Formula	Space group	Method	Remark	Energy per atom referenced to the I4/mmm atomic arrangement [meV per atom]
Mo5W2Ta	P42/mmc	WC	doubtful: it includes the strain energy of another functional's geometry	0.747